Calculated properties

With r2SCAN, we obtain for AgCu2MnSe4 (I-42m) a bulk modulus of 61 GPa.